With r²SCAN, we obtain for Ce2Cu2In (P4/mbm, tetragonal) a unit cell volume of 231.2 Å³ and a number of atoms in the cell of 10.

Calculations on Sc2PbHfO6 (R3, rhombohedral) with r²SCAN yield a unit cell volume (hexagonal axes) of 390.6 Å³ and a number of atoms in the cell of 30.

Calculations on trinickel tetrasulfide (C2/m, monoclinic) with DFT-LDA yield a unit cell volume (Z = 2) of 186.4 Å³.

With GGA-PBEsol, we obtain for Ga3Al3P2Bi4 (P3m1, trigonal) a unit cell volume of 331.3 Å³, a number of formula units Z of 1 and a volume per atom of 27.61 Å³.

With GGA-PBE, we obtain for HfCoP (Pnma, orthorhombic) a unit cell volume (Z = 4) of 163.8 Å³ and a volume per atom of 13.65 Å³.

With r2SCAN+U+rVV10, we obtain for MnSnVO6 (Pbcn, orthorhombic) a unit cell volume (Z = 8) of 762.5 Å³.

With r²SCAN, we obtain for WMoO6 (R3, rhombohedral) a unit cell volume (hexagonal axes) of 1295 Å³ and a number of atoms in the cell of 96.

With r²SCAN, we obtain for LiMgF3 (R-3) a unit cell volume (hexagonal axes) of 300.9 Å³, a number of atoms in the cell of 30 and a volume per atom of 10.03 Å³.

Calculations on CaTbBiTe (P4/mmm, tetragonal) with GGA-PBEsol yield a unit cell volume of 122.6 Å³, a number of atoms in the cell of 4 and a volume per atom of 30.64 Å³.

Calculations on Ca2CdPAs (Cmc21, orthorhombic) with GGA-PBEsol yield a unit cell volume (20 atoms) of 478.7 Å³.

With r²SCAN, we obtain for Pb4BiSbBr2 (P-1, triclinic) a unit cell volume (Z = 2) of 547.7 Å³ and a volume per atom of 34.23 Å³.

With r²SCAN, we obtain for LiCd2GaSe4 (I-42m, tetragonal) a unit cell volume (16 atoms) of 418.6 Å³.

With r²SCAN, we obtain for VPd2NiGe2 (P21/m, monoclinic) a unit cell volume (12 atoms) of 169.0 Å³.

Calculations on YFe2P2 (I4/mmm, tetragonal) with HSE yield a unit cell volume of 133.9 Å³ and a number of atoms in the cell of 10.

With GGA-PBEsol, we obtain for ZnMoS4 (P2/c, monoclinic) a unit cell volume of 240.3 Å³ and a number of formula units Z of 2.

Calculations on trigonal Se (P3221) with DFT-LDA (remark: doubtful: it relaxed to a cell whose proportions differ from the given one's by over 8%) yield a unit cell volume (3 atoms) of 68.34 Å³.